Crystal  Symmetry  Theory  Result
ReSSe  R3m  PBE+D3(BJ)  unit cell volume (hexagonal axes, Z = 3) 160.5 Å³
CdCo₆In₂Sc₃  C2/m, monoclinic  r²SCAN  volume of the unit cell 349.2 Å³; number of atoms in the cell 24
AgAl₆Co  R-3, rhombohedral  BEEF-vdW  unit cell volume (hexagonal axes) 456.9 Å³; number of atoms in the cell 24
Hf6VSiC4  P-6m2  GGA-PBEsol  volume of the conventional unit cell (Z = 1) 173.7 Å³
DyMgPd  P-62m, hexagonal  r²SCAN  unit cell volume 192.6 Å³; number of atoms in the cell 9
SrYAu2Ga2  P-3m1  LDA  unit-cell volume (6 atoms) 129.4 Å³
ClLaO₂Pb  I4mm, tetragonal  r2SCAN+rVV10  unit cell volume 202.5 Å³; number of formula units Z 2; volume per atom 20.25 Å³
Ti2V2Si3Ge  Pm  GGA-PBEsol  unit cell volume 112.8 Å³; number of formula units Z 1
MgO₆PdTe  P312, trigonal  r²SCAN  volume of the conventional unit cell 101.1 Å³; number of formula units Z 1
Pd2AuGaO5  Pm  r²SCAN  cell volume V 222.7 Å³; number of formula units Z 2
Ag₃Cd₂CuGe₂Se₄Te₄  P1, triclinic  HSE06  cell volume V (Z = 1) 455.9 Å³
Co₆H₅O₁₂  P1, triclinic  r2SCAN+U  unit-cell volume (23 atoms) 167.2 Å³; volume per atom 7.270 Å³
BaF₆Se  R-3m, rhombohedral  r2SCAN+rVV10  conventional cell volume (hexagonal axes, 24 atoms) 349.9 Å³
famatinite-type Cu₃SbSe₄  -  r2SCAN+SOC  unit cell volume 362.2 Å³; number of formula units Z 2; volume per atom 22.64 Å³
Lu₂MgS₄  Fd-3m, cubic  r2SCAN+rVV10  unit cell volume (Z = 8) 1299 Å³
La3ScO6  R-3  HSE06  unit cell volume (hexagonal axes, 60 atoms) 984.6 Å³; volume per atom 16.41 Å³